First-principles data

hexagonal BaCu3Zn2 (space group P6/mmm, #191) | DFT-r2SCAN | Ba 5p PDOS per atom integrated over occupied states 6.0 | mean energy of the filled barium 5p states measured from the Fermi level -13.67 eV | Cu 3d PDOS per atom integrated over occupied states 9.8 | mean energy of the filled copper 3d states measured from the Fermi level -3.06 eV | Zn 3d PDOS per atom integrated over occupied states 10 | mean energy of the filled zinc 3d states measured from the Fermi level -7.51 eV
monoclinic CoInCrS3 (space group P21/m, #11) | DFT-r2SCAN | Co 3d PDOS per atom integrated over occupied states 7.6 | mean energy of the filled cobalt 3d states measured from the Fermi level -2.74 eV | In 5s PDOS per atom integrated over occupied states 1.8 | mean energy of the filled indium 5s states measured from the Fermi level -3.41 eV | In 5p PDOS per atom integrated over occupied states 1.0 | Cr 3d PDOS per atom integrated over occupied states 4.8
monoclinic NaCePu2S4 (space group P2/m, #10) | DFT-r2SCAN | Ce 5d PDOS per atom integrated over occupied states 1.9 | Ce 4f PDOS per atom integrated over occupied states 1.2 | mean energy of the filled cerium 4f states measured from the Fermi level -0.64 eV | Pu 6d PDOS per atom integrated over occupied states 2.0 | Pu 5f PDOS per atom integrated over occupied states 5.5 | mean energy of the filled plutonium 5f states measured from the Fermi level -0.97 eV
triclinic C9H8N12O8 (space group P-1, #2) | r²SCAN+rVV10 | N 2p PDOS per atom integrated over occupied states 3.0 | band center ε_2p − E_VBM of occupied N states -5.33 eV
tetragonal ordered Hf0.5Ti0.5Zn3 (space group P4/mmm, #123) | DFT-r2SCAN | Hf 5d PDOS per atom integrated over occupied states 4.1 | mean energy of the filled hafnium 5d states measured from the Fermi level -1.90 eV | Ti 3d PDOS per atom integrated over occupied states 3.4 | mean energy of the filled titanium 3d states measured from the Fermi level -1.29 eV | Zn 3d PDOS per atom integrated over occupied states 9.9 | mean energy of the filled zinc 3d states measured from the Fermi level -7.28 eV
monoclinic PuOF2 (space group C2/c, #15) | r²SCAN+U | Pu 6d PDOS per atom integrated over occupied states 1.2 | band center ε_6d − E_VBM of occupied Pu states -3.96 eV | Pu 5f PDOS per atom integrated over occupied states 4.6 | band center ε_5f − E_VBM of occupied Pu states -1.62 eV | O 2p PDOS per atom integrated over occupied states 4.7 | band center ε_2p − E_VBM of occupied O states -2.52 eV
YSbO4 (space group C2/c) | DFT-r2SCAN | O 2p PDOS per atom integrated over occupied states 5.0 | band center ε_2p − E_VBM of occupied O states -2.19 eV
triclinic C9H7Mo2N7O6 (space group P-1, #2) | r²SCAN+rVV10 | N 2p PDOS per atom integrated over occupied states 3.2 | band center ε_2p − E_VBM of occupied N states -4.71 eV | H 1s PDOS per atom integrated over occupied states 0.6 | band center ε_1s − E_VBM of occupied H states -6.48 eV
tetragonal AgAu2Zn5 (space group I4/mmm, #139) | DFT-r2SCAN | Ag 4d PDOS per atom integrated over occupied states 9.9 | mean energy of the filled silver 4d states measured from the Fermi level -5.58 eV | Au 5d PDOS per atom integrated over occupied states 9.8 | mean energy of the filled gold 5d states measured from the Fermi level -5.28 eV | Zn 3d PDOS per atom integrated over occupied states 10 | mean energy of the filled zinc 3d states measured from the Fermi level -7.99 eV
monoclinic Ni3Sb(PO4)4 (space group Pm, #6) | r²SCAN+U | P 3p PDOS per atom integrated over occupied states 1.1 | mean energy of the filled phosphorus 3p states measured from the Fermi level -5.93 eV | O 2p PDOS per atom integrated over occupied states 5.0 | mean energy of the filled oxygen 2p states measured from the Fermi level -3.93 eV
tetragonal MoNi12In3 (space group P4/mmm, #123) | DFT-r2SCAN | Mo 4d PDOS per atom integrated over occupied states 5.3 | mean energy of the filled molybdenum 4d states measured from the Fermi level -3.82 eV | Ni 3d PDOS per atom integrated over occupied states 8.9 | mean energy of the filled nickel 3d states measured from the Fermi level -1.92 eV | In 5s PDOS per atom integrated over occupied states 1.3 | mean energy of the filled indium 5s states measured from the Fermi level -6.77 eV
tetragonal Y3CoRu2 (space group P4/mmm, #123) | DFT-r2SCAN | Y 4d PDOS per atom integrated over occupied states 2.1 | mean energy of the filled yttrium 4d states measured from the Fermi level -1.71 eV | Co 3d PDOS per atom integrated over occupied states 7.8 | mean energy of the filled cobalt 3d states measured from the Fermi level -1.45 eV | Ru 4d PDOS per atom integrated over occupied states 7.5 | mean energy of the filled ruthenium 4d states measured from the Fermi level -1.42 eV
V4ZnC2Sb (space group P-6m2) | DFT-r2SCAN | V 3d PDOS per atom integrated over occupied states 4.0 | mean energy of the filled vanadium 3d states measured from the Fermi level -2.46 eV | Zn 3d PDOS per atom integrated over occupied states 10 | mean energy of the filled zinc 3d states measured from the Fermi level -6.95 eV | C 2p PDOS per atom integrated over occupied states 3.4 | mean energy of the filled carbon 2p states measured from the Fermi level -4.46 eV
trigonal PbInGaF6 (space group P312, #149) | DFT-r2SCAN | Pb 6s PDOS per atom integrated over occupied states 1.9 | band center ε_6s − E_VBM of occupied Pb states -5.61 eV | Pb 6p PDOS per atom integrated over occupied states 0.6 | band center ε_6p − E_VBM of occupied Pb states -4.32 eV | In 5s PDOS per atom integrated over occupied states 1.9 | band center ε_5s − E_VBM of occupied In states -0.95 eV
trigonal ScAu2Zn2Ga (space group P-3m1, #164) | DFT-r2SCAN | Ga 4s PDOS per atom integrated over occupied states 1.5 | mean energy of the filled gallium 4s states measured from the Fermi level -6.46 eV | Ga 4p PDOS per atom integrated over occupied states 2.9 | mean energy of the filled gallium 4p states measured from the Fermi level -3.54 eV
triclinic Sr5Cr3F19 (space group P1, #1) | r²SCAN+U | Cr 3d PDOS per atom integrated over occupied states 3.9 | band center ε_3d − E_VBM of occupied Cr states -2.11 eV | F 2p PDOS per atom integrated over occupied states 5.7 | band center ε_2p − E_VBM of occupied F states -3.45 eV
monoclinic InAl2SnSe6 (space group C2/c, #15) | r²SCAN+rVV10 | Sn 5p PDOS per atom integrated over occupied states 1.9 | Se 4p PDOS per atom integrated over occupied states 4.6 | mean energy of the filled selenium 4p states measured from the Fermi level -3.22 eV
tetragonal LaYIr2B2N2 (space group P4mm, #99) | DFT-r2SCAN | La 5d PDOS per atom integrated over occupied states 1.6 | mean energy of the filled lanthanum 5d states measured from the Fermi level -3.69 eV | La 4f PDOS per atom integrated over occupied states 0.2 | mean energy of the filled lanthanum 4f states measured from the Fermi level -2.77 eV | Y 4d PDOS per atom integrated over occupied states 1.5 | mean energy of the filled yttrium 4d states measured from the Fermi level -3.45 eV
Sr3Mg4Sn4 (space group Immm) | DFT-r2SCAN | Sn 5s PDOS per atom integrated over occupied states 1.7 | mean energy of the filled tin 5s states measured from the Fermi level -7.60 eV | Sn 5p PDOS per atom integrated over occupied states 4.3 | mean energy of the filled tin 5p states measured from the Fermi level -2.17 eV
tetragonal Pt5InAs (space group P4/mmm, #123) | DFT-r2SCAN | Pt 5d PDOS per atom integrated over occupied states 9.0 | mean energy of the filled platinum 5d states measured from the Fermi level -3.51 eV | In 5s PDOS per atom integrated over occupied states 1.1 | mean energy of the filled indium 5s states measured from the Fermi level -7.06 eV | In 5p PDOS per atom integrated over occupied states 2.1 | mean energy of the filled indium 5p states measured from the Fermi level -4.95 eV
cubic Mg2RhIr (space group Fm-3m, #225) | DFT-r2SCAN | Rh 4d PDOS per atom integrated over occupied states 8.8 | mean energy of the filled rhodium 4d states measured from the Fermi level -1.75 eV | Ir 5d PDOS per atom integrated over occupied states 8.6 | mean energy of the filled iridium 5d states measured from the Fermi level -1.85 eV
monoclinic CdNiGe2O6 (space group C2/c, #15) | r²SCAN+U | Cd 4d PDOS per atom integrated over occupied states 9.9 | band center ε_4d − E_VBM of occupied Cd states -6.45 eV | Ni 3d PDOS per atom integrated over occupied states 8.2 | band center ε_3d − E_VBM of occupied Ni states -2.18 eV | Ge 4s PDOS per atom integrated over occupied states 0.5 | band center ε_4s − E_VBM of occupied Ge states -7.79 eV
tetragonal KNaPrNbO5 (space group P4/nmm, #129) | DFT-r2SCAN | K 3p PDOS per atom integrated over occupied states 6.0 | band center ε_3p − E_VBM of occupied K states -12.69 eV | Pr 5d PDOS per atom integrated over occupied states 1.2 | band center ε_5d − E_VBM of occupied Pr states -2.54 eV | Nb 4d PDOS per atom integrated over occupied states 2.6 | band center ε_4d − E_VBM of occupied Nb states -3.33 eV
orthorhombic KTlSe3 (space group Cmc21, #36) | r²SCAN+rVV10 | K 3p PDOS per atom integrated over occupied states 6.0 | band center ε_3p − E_VBM of occupied K states -13.56 eV | Tl 6s PDOS per atom integrated over occupied states 1.9 | band center ε_6s − E_VBM of occupied Tl states -4.84 eV | Tl 6p PDOS per atom integrated over occupied states 1.0 | Se 4p PDOS per atom integrated over occupied states 4.4
rhombohedral CsLiBa2I6 (space group R3, #146) | r²SCAN+rVV10 | Cs 5p PDOS per atom integrated over occupied states 6.0 | band center ε_5p − E_VBM of occupied Cs states -7.01 eV | Ba 5p PDOS per atom integrated over occupied states 6.0 | band center ε_5p − E_VBM of occupied Ba states -11.98 eV | I 5p PDOS per atom integrated over occupied states 5.7 | band center ε_5p − E_VBM of occupied I states -0.74 eV
rhombohedral Sn5(PO4)6 (space group R-3, #148) | DFT-r2SCAN | O 2p PDOS per atom integrated over occupied states 5.0 | band center ε_2p − E_VBM of occupied O states -3.06 eV
Cr2TaTe6 (space group C2/m) | r²SCAN+rVV10 | Te 5p PDOS per atom integrated over occupied states 4.3 | mean energy of the filled tellurium 5p states measured from the Fermi level -2.67 eV
monoclinic BaBi2Ga2O7 (space group C2, #5) | DFT-r2SCAN | Ga 4s PDOS per atom integrated over occupied states 0.5 | band center ε_4s − E_VBM of occupied Ga states -5.14 eV | Ga 4p PDOS per atom integrated over occupied states 0.8 | band center ε_4p − E_VBM of occupied Ga states -3.01 eV | O 2p PDOS per atom integrated over occupied states 5.0 | band center ε_2p − E_VBM of occupied O states -1.87 eV
monoclinic AuGe13Si17P (space group Pm, #6) | DFT-r2SCAN | Si 3p PDOS per atom integrated over occupied states 2.7 | mean energy of the filled silicon 3p states measured from the Fermi level -4.07 eV | P 3p PDOS per atom integrated over occupied states 3.7 | mean energy of the filled phosphorus 3p states measured from the Fermi level -4.24 eV
K2Co2(SO4)3 (space group P212121) | r²SCAN+U | K 3p PDOS per atom integrated over occupied states 6.0 | band center ε_3p − E_VBM of occupied K states -11.90 eV | Co 3d PDOS per atom integrated over occupied states 7.2 | band center ε_3d − E_VBM of occupied Co states -2.37 eV | S 3p PDOS per atom integrated over occupied states 1.2 | band center ε_3p − E_VBM of occupied S states -6.79 eV
rhombohedral Ba2Mo15Se19 (space group R-3c, #167) | DFT-r2SCAN | Ba 5p PDOS per atom integrated over occupied states 6.0 | mean energy of the filled barium 5p states measured from the Fermi level -13.97 eV | Mo 4d PDOS per atom integrated over occupied states 5.2 | mean energy of the filled molybdenum 4d states measured from the Fermi level -2.40 eV | Se 4p PDOS per atom integrated over occupied states 4.5 | mean energy of the filled selenium 4p states measured from the Fermi level -3.18 eV
LiCaPb (space group P-6m2) | DFT-r2SCAN | Pb 6s PDOS per atom integrated over occupied states 1.7 | mean energy of the filled lead 6s states measured from the Fermi level -8.09 eV | Pb 6p PDOS per atom integrated over occupied states 4.0 | mean energy of the filled lead 6p states measured from the Fermi level -1.18 eV